AgCu3 [P6_3/mmc, no. 194]; DFT-r2SCAN; permittivity at 633 nm (ε1) -11; permittivity at 633 nm (ε2) 11
Fe3Ge [I4/mmm]; DFT-r2SCAN; permittivity at 633 nm (ε1) -3.9; permittivity at 633 nm (ε2) 16
Ac2Pd2Au [Cmmm]; DFT-r2SCAN; permittivity at 633 nm (ε1) -1.8; permittivity at 633 nm (ε2) 12
Li6Ag5Zn [C2/m]; DFT-r2SCAN; permittivity at 633 nm (ε1) -19; permittivity at 633 nm (ε2) 6.7
LiSr2AlSi2 [Ibam]; DFT-r2SCAN; permittivity at 633 nm (ε1) 16; permittivity at 633 nm (ε2) 14
AlPt6Mg [P4/mmm, no. 123]; DFT-r2SCAN; permittivity at 633 nm (ε1) 2.9; permittivity at 633 nm (ε2) 28
MgY2LaN [P4/mmm, no. 123]; DFT-r2SCAN; permittivity at 633 nm (ε1) 4.3; permittivity at 633 nm (ε2) 18
BiZr4Te3 [Pmmn]; r²SCAN+rVV10; permittivity at 633 nm (ε1) 5.0; permittivity at 633 nm (ε2) 19
Mo4Ta3Ti [P4/mmm, no. 123]; DFT-r2SCAN; permittivity at 633 nm (ε1) -2.3; permittivity at 633 nm (ε2) 16
BaK3Rb2Br6 [C2/m, no. 12]; r²SCAN+rVV10; permittivity at 633 nm (ε1) 1.9; permittivity at 633 nm (ε2) 0.59
Y2SrSi6 [P6/mmm, no. 191]; DFT-r2SCAN; permittivity at 633 nm (ε1) -17; permittivity at 633 nm (ε2) 16
Sn6Ni6Sr [Immm, no. 71]; DFT-r2SCAN; permittivity at 633 nm (ε1) 4.0; permittivity at 633 nm (ε2) 18
Ir2BaP2 [C2/c, no. 15]; DFT-r2SCAN; permittivity at 633 nm (ε1) 2.9; permittivity at 633 nm (ε2) 16
Ca3Au8Bi [P3m1]; DFT-r2SCAN; permittivity at 633 nm (ε1) -8.5; permittivity at 633 nm (ε2) 15
Y3Ni2 [Cmmm]; DFT-r2SCAN; permittivity at 633 nm (ε1) -4.9; permittivity at 633 nm (ε2) 19
In2Ag2CaBa [P-3m1, no. 164]; DFT-r2SCAN; permittivity at 633 nm (ε1) -6.3; permittivity at 633 nm (ε2) 13
Rh2TaIn [Pmmm]; DFT-r2SCAN; permittivity at 633 nm (ε1) 4.9; permittivity at 633 nm (ε2) 19
Sn2ZnY [P4/nmm, no. 129]; DFT-r2SCAN; permittivity at 633 nm (ε1) 4.7; permittivity at 633 nm (ε2) 24
Ga3PdBa3 [Cmcm, no. 63]; DFT-r2SCAN; permittivity at 633 nm (ε1) 2.3; permittivity at 633 nm (ε2) 15
GaPdMgBa [R3m, no. 160]; DFT-r2SCAN; permittivity at 633 nm (ε1) -7.5; permittivity at 633 nm (ε2) 8.4
Sc2GeTe [R3m, no. 160]; DFT-r2SCAN; permittivity at 633 nm (ε1) 8.7; permittivity at 633 nm (ε2) 11
In4Mg3La [P4/mmm, no. 123]; DFT-r2SCAN; permittivity at 633 nm (ε1) -20; permittivity at 633 nm (ε2) 21
InCu8Sc3 [P3m1, no. 156]; DFT-r2SCAN; permittivity at 633 nm (ε1) -6.0; permittivity at 633 nm (ε2) 18
In3Au2MgCa2 [Cm, no. 8]; DFT-r2SCAN; permittivity at 633 nm (ε1) -0.01; permittivity at 633 nm (ε2) 23
Sn2PtPd9 [P4/mmm, no. 123]; DFT-r2SCAN; permittivity at 633 nm (ε1) -9.4; permittivity at 633 nm (ε2) 23
MgHf4N5 [I4/m]; DFT-r2SCAN; permittivity at 633 nm (ε1) -11; permittivity at 633 nm (ε2) 5.7
SnGa2Ba3Ge [Imm2, no. 44]; DFT-r2SCAN; permittivity at 633 nm (ε1) 8.9; permittivity at 633 nm (ε2) 15
RuPt [P4/nmm]; DFT-r2SCAN; permittivity at 633 nm (ε1) -36; permittivity at 633 nm (ε2) 37
Ag2NiMg5 [Pbam, no. 55]; DFT-r2SCAN; permittivity at 633 nm (ε1) -21; permittivity at 633 nm (ε2) 18
GaAc [Cmcm, no. 63]; DFT-r2SCAN; permittivity at 633 nm (ε1) 4.8; permittivity at 633 nm (ε2) 21
Pd3Ge2 [Cmcm, no. 63]; DFT-r2SCAN; permittivity at 633 nm (ε1) -4.2; permittivity at 633 nm (ε2) 19
Ni2Sc5Si [I4/mcm, no. 140]; DFT-r2SCAN; permittivity at 633 nm (ε1) -3.2; permittivity at 633 nm (ε2) 17